| Compound | Method | Hole polaron binding energy (Fröhlich model) [meV] | Fröhlich polaron binding energy E_p (electron) [meV] |
|---|---|---|---|
| NaCl-type CdS | r2SCAN | 54 | 31 |